DFT results

trigonal Co₃NiTe₈ (P3̄m1) by DFT-r2SCAN -> negative of the reaction energy (−ΔEr) with solid S 0.59 eV per S atom, relative mass increase Δm/m0 for the first S uptake step 6.8 %